Task: estimate the r²SCAN result for Au10SrGe2 (Fmmm, no. 69).
Answer: unit cell volume 1012 Å³ and number of atoms in the cell 52

Task: estimate the GGA-PBEsol result for Al5Ni2RuTi2 (P4/mmm, no. 123).
Answer: cell volume V 137.3 Å³, number of atoms in the cell 10 and volume per atom 13.73 Å³

Q: What does r²SCAN give for Hf4C3 (C2/m, no. 12)?
A: The unit cell volume is 199.5 Å³ and the number of atoms in the cell is 14.

Task: estimate the rev-vdW-DF2 result for SnIn2Li (Fm-3m, no. 225).
Answer: unit cell volume (16 atoms) 402.0 Å³

Task: estimate the SevenNet-0 (machine-learned potential) result for Ti2ZrHfO8 (P2, no. 3).
Answer: unit cell volume 129.8 Å³, number of formula units Z 1 and volume per atom 10.82 Å³

Task: estimate the r2SCAN+rVV10 result for RuGd2O5 (P21/c, no. 14).
Answer: unit-cell volume 380.8 Å³ and number of atoms in the cell 32

Q: What does GGA-PBE give for AgCo2Ni (P4/mmm, no. 123)?
A: The unit-cell volume is 50.47 Å³ and the number of formula units Z is 1.

Task: estimate the MS-PBEl result for Cu2RbCs3P2 (Pm, no. 6).
Answer: unit-cell volume 271.5 Å³ and number of formula units Z 1

Q: What does CHGNet 0.3.0 (machine-learned potential) give for Sr2ZrPt3Sb4 (P-4m2) (remark: doubtful: it relaxed to a cell whose proportions differ from the given one's by over 8%)?
A: The unit cell volume (Z = 1) is 243.9 Å³.

Task: estimate the r²SCAN result for Sn2Pd3Ag2 (R3m, no. 160).
Answer: cell volume V (hexagonal axes) 384.6 Å³, number of formula units Z 3 and volume per atom 18.31 Å³

Q: What does r2SCAN+rVV10 give for Ca2PCl (R-3m, no. 166)?
A: The unit cell volume (hexagonal axes) is 300.4 Å³, the number of atoms in the cell is 12 and the volume per atom is 25.03 Å³.

Q: What does HSE give for NiAgAu2In2 (P3m1)?
A: The unit cell volume is 106.8 Å³, the number of formula units Z is 1 and the volume per atom is 17.80 Å³.

Task: estimate the MACE-MPA-0 (machine-learned potential) result for CuBaTeO6 (P-31m, no. 162).
Answer: unit cell volume (Z = 2) 290.6 Å³

Q: What does r²SCAN give for YGeO3 (P21/c, no. 14)?
A: The cell volume is 289.2 Å³ and the number of atoms in the cell is 20.

Q: What does r²SCAN give for Al2V2C (R-3m, no. 166)?
A: The unit cell volume (hexagonal axes, Z = 3) is 191.7 Å³.

Q: What does SCAN give for CuNb (P4/nmm, no. 129)?
A: The unit cell volume (Z = 2) is 60.65 Å³.

Q: What does WC give for MgPbPAs (I212121)?
A: The unit-cell volume (16 atoms) is 439.7 Å³.

Q: What does r²SCAN give for trirutile-type Ta2NiO6?
A: The unit cell volume (18 atoms) is 203.2 Å³ and the volume per atom is 11.29 Å³.

Task: estimate the r2SCAN+rVV10 result for ZrHfS3Te (P3m1).
Answer: unit cell volume 149.5 Å³, number of atoms in the cell 6 and volume per atom 24.91 Å³

Task: estimate the PET-OMat-S+D3(BJ) (machine-learned potential) result for ZrO2 (P42/nmc).
Answer: cell volume (Z = 2) 67.85 Å³

Q: What does rVV10 give for C2N2S (Pbca, no. 61)?
A: The unit cell volume (40 atoms) is 675.0 Å³.

Q: What does GFN1-xTB (tight binding) give for Ga5PAs4 (R3m)?
A: The unit cell volume (hexagonal axes, 30 atoms) is 710.6 Å³ and the volume per atom is 23.69 Å³.

Task: estimate the GGA-PBE result for AlIn3P2As2 (R3m, no. 160).
Answer: cell volume V (hexagonal axes) 634.4 Å³ and number of atoms in the cell 24

Task: estimate the r2SCAN+U result for Mn4O5 (P21/m, no. 11).
Answer: cell volume (18 atoms) 205.2 Å³ and volume per atom 11.40 Å³